| Crystal | Symmetry | Case | Method | Remark | Specific surface energy [J/m^2] |
|---|---|---|---|---|---|
| manganese iron germanide (Mn5FeGe3) | P63/mcm | (0001) slab | r²SCAN | - | 1.24 |
| Ba2SrPt intermetallic | Pnna | (010) slab, top layer a half-occupied layer of Sr, then Ba | r²SCAN | - | 0.41 |
| Cu2ZnGaSi2P3S3 | P2 | (160) slab | r2SCAN+rVV10 | may be polar | 0.97 |